compound & space group & functional & result & experimental value \\
\hline
C4H8ClN3O & P21/c & r2SCAN+rVV10 & hull distance 140 meV/atom; E_coh 4.38 eV/atom; mass density 1.56 g/cm³ & - \\
RaSnO3 & Pm-3m & r2SCAN meta-GGA & hull distance 0.0 meV/atom; E_coh 5.01 eV/atom; mass density 8.93 g/cm³; formation energy per atom including spin-orbit coupling -2.358 eV/atom & - \\
MnGe2F6 & P21/c & r2SCAN+U & hull distance 44 meV/atom; mass density 3.50 g/cm³ & - \\
SrCuH3 & Cmc21 & r2SCAN meta-GGA & hull distance 10 meV/atom; E_coh 2.96 eV/atom; mass density 4.15 g/cm³ & - \\
Rb2NaCrH6 & Fm-3m & r2SCAN meta-GGA & hull distance 0.0 meV/atom; E_coh 2.30 eV/atom; mass density 2.87 g/cm³ & - \\
BeO & P42/mnm & r2SCAN meta-GGA & hull distance 15 meV/atom; E_coh 6.28 eV/atom; mass density 2.92 g/cm³ & density = 2.69 g/cm³ (β, tetragonal, theoretical density, high-temperature phase); BeO (P63mc): cohesive energy = 6.09 eV per atom \\
K2PdCl2F4 & I4/mmm & r2SCAN meta-GGA & hull distance 34 meV/atom; E_coh 3.31 eV/atom; mass density 3.25 g/cm³ & - \\
Sn3B4O9 & P21/c & r2SCAN meta-GGA & hull distance 0.0 meV/atom; E_coh 5.90 eV/atom; mass density 4.26 g/cm³; formation energy per atom including spin-orbit coupling -2.137 eV/atom & - \\
K3Cr(PO4)2 & C2/m & r2SCAN+U & hull distance 0.0 meV/atom; mass density 3.23 g/cm³ & - \\
K2Co3F8 & C2/m & r2SCAN+U & hull distance 54 meV/atom; mass density 3.39 g/cm³ & - \\
Pb4CdTe5 & I4/mmm & r2SCAN+rVV10 & hull distance 39 meV/atom; E_coh 3.08 eV/atom; mass density 7.96 g/cm³; formation energy per atom including spin-orbit coupling -0.386 eV/atom & - \\
ordered Mg0.5Hg0.5SnP2 & I-4 & r2SCAN+rVV10 & hull distance 43 meV/atom; E_coh 3.16 eV/atom; mass density 4.88 g/cm³; formation energy per atom including spin-orbit coupling -0.213 eV/atom & - \\